Calculated properties

Q: What does DFT (r2SCAN) give for Sn1 Ti1 Zn2 (space group P4/mmm)?
A: The closest Ti–Sn contact distance is 2.85 Å and the closest Zn–Zn contact distance is 2.85 Å.

Q: What does r2SCAN+U give for La2 Mo1 O5 (space group I4/m)?
A: The closest Mo–O contact distance is 1.92 Å and the closest La–O contact distance is 2.42 Å.

Task: estimate the r2SCAN+rVV10 result for Cl1 O1 Rb4 (space group C2/c).
Answer: closest Rb–O contact distance 2.71 Å and closest Rb–Cl contact distance 3.22 Å

Task: estimate the DFT (r2SCAN) result for Co1 Ga1 Mn1 Ru1 (space group F-43m).
Answer: closest Co–Ga contact distance 2.55 Å, closest Mn–Co contact distance 2.55 Å and closest Mn–Ru contact distance 2.55 Å

Q: What does DFT (r2SCAN) give for B3 Ba5 H1 O9 (space group C222_1)?
A: The closest B–O contact distance is 1.38 Å, the closest Ba–O contact distance is 2.62 Å and the closest Ba–H contact distance is 2.91 Å.

Q: What does r2SCAN+rVV10 give for Rb3Tm2Cu4Br13 (space group Pn-3)?
A: The closest Cu–Br contact distance is 2.42 Å, the closest Tm–Br contact distance is 2.75 Å and the closest Rb–Br contact distance is 3.53 Å.

Q: What does r2SCAN+rVV10 give for Ba2 Bi2 Hg1 (space group Cmc2_1)?
A: The closest Hg–Bi contact distance is 3.00 Å and the closest Ba–Bi contact distance is 3.44 Å.

Q: What does DFT (r2SCAN) give for Ge1 Mn1 Nb1 (space group I4/mmm)?
A: The closest Mn–Ge contact distance is 2.52 Å and the closest Nb–Ge contact distance is 2.65 Å.

Task: estimate the DFT (r2SCAN) result for Ge3 La2 Pd2 (space group Cmcm).
Answer: closest Ge–Ge contact distance 2.52 Å, closest Pd–Ge contact distance 2.63 Å, closest La–Pd contact distance 3.10 Å and closest La–Ge contact distance 3.13 Å

Q: What does r2SCAN+rVV10 give for Cl6 K2 Li1 Tm1 (space group P2_1/c)?
A: The closest Li–Cl contact distance is 2.54 Å, the closest Tm–Cl contact distance is 2.58 Å and the closest K–Cl contact distance is 3.12 Å.

Task: estimate the DFT (r2SCAN) result for Cu1 N1 S1 Zr1 (space group R-3m).
Answer: closest Zr–N contact distance 2.15 Å and closest Cu–S contact distance 2.33 Å

Task: estimate the DFT (r2SCAN) result for SrPd2Ga2 (space group I4/mmm).
Answer: closest Pd–Ga contact distance 2.53 Å and closest Sr–Pd contact distance 3.36 Å

Q: What does DFT (r2SCAN) give for ordered Ta0.5Nb2.5Mo2 (space group P4/mmm)?
A: The closest Nb–Mo contact distance is 2.77 Å and the closest Ta–Nb contact distance is 2.86 Å.

Task: estimate the DFT (r2SCAN) result for Cl1 Li4 N1 (space group R-3m).
Answer: closest Li–N contact distance 1.90 Å and closest Li–Cl contact distance 2.51 Å

Task: estimate the DFT (r2SCAN) result for Ir2 La1 Zn4 (space group P4_2/mnm).
Answer: closest Ir–Zn contact distance 2.57 Å and closest La–Ir contact distance 3.06 Å

Task: estimate the DFT (r2SCAN) result for Ir1 Mg4 Sn1 (space group P-1).
Answer: closest Ir–Ir contact distance 2.48 Å, closest Mg–Ir contact distance 2.61 Å and closest Mg–Sn contact distance 2.95 Å

Task: estimate the DFT (r2SCAN) result for Al1 Ga2 Ir2 Ni1 Zr3 (space group Amm2).
Answer: closest Ni–Al contact distance 2.46 Å, closest Ni–Ga contact distance 2.48 Å, closest Ir–Al contact distance 2.69 Å and closest Zr–Ir contact distance 2.75 Å

Q: What does DFT (r2SCAN) give for SrLaAuGe (space group F-43m)?
A: The closest La–Au contact distance is 3.28 Å, the closest Sr–Au contact distance is 3.28 Å and the closest Sr–Ge contact distance is 3.28 Å.

Q: What does r2SCAN+U give for Ag2Ni(BO3)2 (space group C2/m)?
A: The closest B–O contact distance is 1.34 Å, the closest Ni–O contact distance is 2.02 Å and the closest Ag–O contact distance is 2.36 Å.

Q: What does r2SCAN+rVV10 give for SrHfSb2 (space group R3m)?
A: The closest Hf–Sb contact distance is 2.92 Å and the closest Sr–Sb contact distance is 3.28 Å.

Q: What does r2SCAN+U give for Mn1 O6 Sb2 Te1 (space group C2/c)?
A: The closest O–Te contact distance is 1.89 Å, the closest Sb–O contact distance is 2.01 Å and the closest Mn–O contact distance is 2.05 Å.

Q: What does r2SCAN+rVV10 give for As1 Ba4 S2 (space group Cmcm)?
A: The closest Ba–S contact distance is 3.09 Å and the closest Ba–As contact distance is 3.31 Å.

Task: estimate the DFT (r2SCAN) result for B24 Ba3 Y1 (space group P4/mmm).
Answer: closest B–B contact distance 1.63 Å, closest Y–B contact distance 3.05 Å and closest Ba–B contact distance 3.10 Å

Task: estimate the r2SCAN+U result for Ce1 Cl8 Pb2 Rb1 (space group P2/m).
Answer: closest Ce–Cl contact distance 2.76 Å, closest Pb–Cl contact distance 2.82 Å and closest Rb–Cl contact distance 3.18 Å

Task: estimate the r2SCAN+U result for Li1 Mn1 Np2 O8 (space group Cmmm).
Answer: closest Mn–O contact distance 1.87 Å, closest Np–O contact distance 1.91 Å and closest Li–O contact distance 1.98 Å

Task: estimate the DFT (r2SCAN) result for Zr4In2BN (space group P-3m1).
Answer: closest Zr–N contact distance 2.29 Å, closest Zr–B contact distance 2.35 Å and closest Zr–In contact distance 3.15 Å

Q: What does DFT (r2SCAN) give for Lu(OH)3 (space group R-3)?
A: The closest O–H contact distance is 0.98 Å and the closest Lu–O contact distance is 2.21 Å.

Task: estimate the DFT (r2SCAN) result for Y3Mg4Ni4 (space group Immm).
Answer: closest Mg–Ni contact distance 2.60 Å, closest Ni–Ni contact distance 2.61 Å and closest Y–Ni contact distance 2.86 Å

Task: estimate the DFT (r2SCAN) result for LiMgPtSn (space group F-43m).
Answer: closest Li–Mg contact distance 2.79 Å, closest Li–Sn contact distance 2.79 Å and closest Mg–Pt contact distance 2.79 Å

Task: estimate the DFT (r2SCAN) result for Al1 Ca1 Rh1 Si2 (space group I-4m2).
Answer: closest Si–Si contact distance 2.40 Å, closest Al–Si contact distance 2.47 Å, closest Rh–Si contact distance 2.47 Å and closest Ca–Si contact distance 3.07 Å

Q: What does r2SCAN+U give for Ag3 Ni3 O8 Te1 (space group C2/m)?
A: The closest Te–O contact distance is 1.91 Å, the closest Ni–O contact distance is 2.00 Å and the closest Ag–O contact distance is 2.07 Å.

Q: What does DFT (r2SCAN) give for Mg1 Rh1 Sr2 Zn6 (space group R-3m)?
A: The closest Rh–Zn contact distance is 2.44 Å, the closest Mg–Rh contact distance is 2.58 Å and the closest Sr–Zn contact distance is 3.30 Å.